When CdSiBi2 (I-42d, tetragonal) (-2% uniaxial strain along [100]) is calculated with DFT-r2SCAN, the frequency of the lowest Γ-point optical mode (negative values denote imaginary frequencies) is 15.84 cm⁻¹.
We ran r²SCAN+D3(BJ) on HfSnSe4 (C2/m, monoclinic) and found that its frequency of the lowest Γ-point optical mode (negative values denote imaginary frequencies) is 38.44 cm⁻¹.
When Ba4As2HBr (R-3m) is calculated with r²SCAN+D4, the frequency of the lowest Γ-point optical mode (negative values denote imaginary frequencies) is 34.31 cm⁻¹, the mean high-frequency relative permittivity is 5.830 and the orientationally averaged refractive index in the long-wavelength limit is 2.415.
When CsKH2Cl4 (I422, tetragonal) is calculated with DFT-HSE06, the frequency of the lowest Γ-point optical mode (negative values denote imaginary frequencies) is 26.21 cm⁻¹.
When Mg2C (Fm-3m) (+3% biaxial strain in the (001) plane, other dimensions held) is calculated with vdW-DF3-opt1, the frequency of the lowest Γ-point optical mode (negative values denote imaginary frequencies) is 335.7 cm⁻¹.
When Y6AlGaSe4 (C2/m, monoclinic) (+1% biaxial strain in the (001) plane) is calculated with PET-OMAD-S (machine-learned potential), the frequency of the lowest Γ-point optical mode (negative values denote imaginary frequencies) is 57.12 cm⁻¹.
We ran DFT-HSE06 on Na4CuI5 (Immm, orthorhombic) and found that its frequency of the lowest Γ-point optical mode (negative values denote imaginary frequencies) is -79.66 cm⁻¹.
We ran CHGNet 0.3.0 (machine-learned potential) on Cd2SSe (I41/amd) (+1.5% biaxial strain in the (001) plane, other dimensions held) and found that its frequency of the lowest Γ-point optical mode (negative values denote imaginary frequencies) is -140.2 cm⁻¹.
When Sc3InO6 (R-3, rhombohedral) is calculated with DFT-r2SCAN, the frequency of the lowest Γ-point optical mode (negative values denote imaginary frequencies) is 113.7 cm⁻¹, the mean high-frequency relative permittivity is 4.200, the orientationally averaged refractive index in the long-wavelength limit is 2.050 and the linear birefringence (e-ray index minus o-ray index) is -0.004.
When IrRhZnGa (F-43m, cubic) (+3% biaxial strain in the (110) plane) is calculated with DFT-PBEsol, the frequency of the lowest Γ-point optical mode (negative values denote imaginary frequencies) is 138.2 cm⁻¹.
We ran DFT-PBEsol on GeSiC2 (R3m, rhombohedral) (+1% uniaxial strain along [0001]) and found that its frequency of the lowest Γ-point optical mode (negative values denote imaginary frequencies) is 166.2 cm⁻¹, its Tr(κL)/3 at room temperature is 180.8 W m⁻¹ K⁻¹, its lattice thermal conductivity perpendicular to the c axis at room temperature is 206.8 W m⁻¹ K⁻¹, its c-axis κ_lat at room temperature is 128.7 W m⁻¹ K⁻¹ and its direction-averaged lattice contribution to the thermal conductivity at room temperature with every element isotopically pure is 229.5 W m⁻¹ K⁻¹.
We ran MACE-MPA-0 (machine-learned potential) on Ca2LaBiO6 (C2/m) and found that its frequency of the lowest Γ-point optical mode (negative values denote imaginary frequencies) is -31.35 cm⁻¹.
When ZrMo2CN2 (I4mm, tetragonal) is calculated with PET-MAD-S 1.6 (machine-learned potential), the frequency of the lowest Γ-point optical mode (negative values denote imaginary frequencies) is -64.05 cm⁻¹.
We ran DFT-PBEsol on CsAgHfF6 (P312, trigonal) (+4.5% shear strain between [1-100] and [11-20]) and found that its frequency of the lowest Γ-point optical mode (negative values denote imaginary frequencies) is 28.78 cm⁻¹.
We ran DFT-PBEsol on GdRbO2 (R-3m, rhombohedral) and found that its frequency of the lowest Γ-point optical mode (negative values denote imaginary frequencies) is -77.18 cm⁻¹.
When D019 Ni3Sn (+2.4% uniaxial strain along [1-100]) is calculated with DFT-HSE06, the frequency of the lowest Γ-point optical mode (negative values denote imaginary frequencies) is 94.96 cm⁻¹.